Calculated properties

A neutral vacancy on the O sublattice in β-CrO4P (Cmcm, #63) (8f site at (0, 0.25, 0.04), O-rich conditions) was studied in r2SCAN+U, where its defect formation energy equals 4.53 eV.